Q: What does r2SCAN+rVV10 give for CsAuSnS3 in C2/m?
A: The hydrogenic donor ionization energy E_D is 200.2 meV, the donor Bohr radius is 4.41 Å and the static relative permittivity ε_r screening a point charge is 8.3.

Task: estimate the r2SCAN meta-GGA result for monoclinic Ni₆Cu₃Al in P2₁/m, No. 11.
Answer: magnetisation μ_0M 0.21 T and spin polarization P at the Fermi energy -56 %

Task: estimate the r2SCAN meta-GGA result for orthorhombic La₅MgCo₂ in Immm, No. 71 (remark: elastically unstable).
Answer: volumetric mass density 5.97 g/cm^3

Q: What does r2SCAN meta-GGA give for Au4ZnIn in P21/m?
A: The color coordinate L* is 88, the a* (CIELAB colour) is 1, the CIE b* is 7 and the chroma (C*_ab) is 7.

Q: What does r2SCAN+U give for triclinic tetratitanium heptoxide in P1, No. 1?
A: The energy above the convex hull is 4 meV per atom and the volumetric mass density is 4.26 g/cm^3.
As measured, Ti4O7 (triclinic, P-1) has a density of 4.32 g/cm³ (X-ray density).

Q: What does r2SCAN+rVV10 give for trigonal Pb₂Bi₂Te₂Se₃ in P-3m1, No. 164?
A: The calculated band gap E_g is 0.58 eV.

Q: What does DFT (PBEsol) give for tetragonal MnCo₃Ga₄ in P4/mmm, No. 123?
A: The volume is 11.8 A^3/atom.

Q: What does r2SCAN meta-GGA give for cubic Ba₂InIrO₆ in Fm-3m, No. 225?
A: The 400–700 nm absorption cross section per volume of a sphere in water in the small-particle limit is 8.8 μm²/μm³ and the 700–1350 nm absorption cross section per volume of a sphere in water in the small-particle limit is 0.21 μm²/μm³.

Task: estimate the r2SCAN and r2SCAN+rVV10 result for rhombohedral magnesium telluride in R3m, No. 160 (remark: signs depend on the cell's orientation).
Answer: ionic Pockels tensor component r33^ion 0.71 pm/V, ionic Pockels tensor component r51^ion -0.22 pm/V, ionic Pockels tensor component r13^ion -0.25 pm/V and ionic Pockels tensor component r22^ion 0.11 pm/V

Task: estimate the r2SCAN meta-GGA result for orthorhombic CaAu₁₀Bi in Pmmm, No. 47.
Answer: absorptive part of the interband relative permittivity at 3 eV 9.7 and absorptive part of the interband relative permittivity at 5 eV 5.5

Task: estimate the HSE06 hybrid DFT result for an O_S center in rock-salt magnesium sulphide.
Answer: (0/2+) level relative to the valence band maximum 0.12 eV and (0/2+) level's depth below the conduction band minimum 3.69 eV

Task: estimate the r2SCAN meta-GGA result for cubic CaScZnGa in F-43m, No. 216.
Answer: absorptive part of the interband relative permittivity at 0.5 eV 117, absorptive part of the interband relative permittivity at 0.75 eV 39, absorptive part of the interband relative permittivity at 1 eV 13, absorptive part of the interband relative permittivity at 1.25 eV 9.7, absorptive part of the interband relative permittivity at 1.5 eV 14 and absorptive part of the interband relative permittivity at 2 eV 19

Task: estimate the r2SCAN meta-GGA result for trigonal LiSrY₂(BO₃)₃ in P321, No. 150.
Answer: electric field gradient (EFG) V_zz at lithium nuclei -0.164 ×10²¹ V/m², asymmetry parameter η of the Li EFG tensor 0.30, magnitude of e²qQ/h at the Li site 0.159 MHz, max. NQR freq. (Li) 0.081 MHz, electric field gradient (EFG) V_zz at strontium nuclei 5.82 ×10²¹ V/m² and asymmetry parameter η of the Sr EFG tensor 0.06

Q: What does HSE06 hybrid DFT give for Os on Ti's site in amorphous TiO2 (remark: this method missed its lab check; a learned potential made the glass; only 3 of 6 sites gave a value)?
A: The standard deviation over sites of the vertical charge transition level above the VBM, charge -1 to -2 is 0.04 eV.

Q: What does HSE06 hybrid DFT give for Ta3Co7FeAl in P3m1?
A: The DOS near E_F (about ±0.4 eV) is 0.432 states/eV per atom, the spin polarization around the Fermi energy is -14.07 % and the largest local magnetic moment (spin contribution) is 3.064 Bohr magnetons.

Q: What does LDA (VWN) give for Ba2AuAs in R-3m?
A: The CBM effective mass is 0.25 mₑ.